Compound & Space group & Theory & Result \\
\hline
cotunnite-type tin(II) chloride & #62 & r2SCAN+rVV10 & unit-cell volume 314.3 Å³; number of atoms in the cell 12 \\
NbCoH3 & Cmcm & r2SCAN meta-GGA & volume of the unit cell (Z = 4) 142.2 Å³ \\
Ag$_2$Au$_4$Ca & #139 & DFT (PBEsol) & volume of the conventional unit cell 265.4 Å³; number of formula units Z 2; volume per atom 18.95 Å³ \\
Dy2Au2In & P4/mbm & r2SCAN meta-GGA & unit cell volume (Z = 2) 231.3 Å³ \\